Computed values

According to PBE, orthorhombic Ti$_6$BiSb in Pmna has a unit-cell volume of 292.5 Å³, a number of atoms in the cell of 16 and a volume per atom of 18.28 Å³.
At the PBEsol level, monoclinic K$_3$NaC$_4$N$_4$ in Pm shows a conventional cell volume of 421.9 Å³ and a number of formula units Z of 1.
According to r2SCAN, monoclinic RaIn$_2$O$_4$ in P2$_1$/m has a unit cell volume (Z = 2) of 227.9 Å³.
According to PBE, tetragonal LuNiBC in P4/nmm has a volume of the conventional unit cell (Z = 2) of 92.29 Å³.
According to revTPSS, cubic IrIn$_2$ in Fm$\bar{3}$m has a unit cell volume (12 atoms) of 253.4 Å³.
According to r2SCAN, orthorhombic Sr$_3$Cu in Pnma has a unit cell volume (Z = 4) of 661.3 Å³.
At the optB88-vdW level, cubic Ba$_2$CaWO$_6$ in Fm$\bar{3}$m shows a unit cell volume of 604.4 Å³ and a number of atoms in the cell of 40.
At the PBEsol level, Hf5SiN8 in I-4 shows a conventional cell volume of 355.3 Å³ and a number of formula units Z of 2.
At the HSE06 level, Au2ZnGeTe4 in I-4 shows a unit-cell volume (Z = 2) of 478.5 Å³ and a volume per atom of 29.91 Å³.
According to r2SCAN, orthorhombic BaSiO$_3$ in Pna2$_1$ has a unit cell volume (20 atoms) of 322.2 Å³.
According to r2SCAN, Ti$_2$InN MAX phase has a conventional cell volume of 114.5 Å³ and a number of formula units Z of 2.
At the HSE06 level, trigonal CSn$_3$ in P3m1 shows a conventional cell volume (12 atoms) of 278.0 Å³.
At the PBE level, La2YAlO6 in P3m1 shows a conventional cell volume (10 atoms) of 141.6 Å³.
According to r2SCAN, perite PbBiO$_2$Cl has a unit cell volume of 394.8 Å³ and a number of formula units Z of 4.
At the r2SCAN+D3(BJ) level, InB3N3P in P3m1 shows a volume of the conventional unit cell (Z = 1) of 106.0 Å³.
According to SevenNet-0 (machine-learned potential), tetragonal SrCaZr$_2$O$_6$ in P4/mmm has a unit cell volume of 146.1 Å³ and a number of formula units Z of 1.